r²SCAN gives tetragonal Sc2SbN (P4/nmm) a wavelength (dip in reflectance) of 650 nm and a reflectance (dip in reflectance) of 39 %.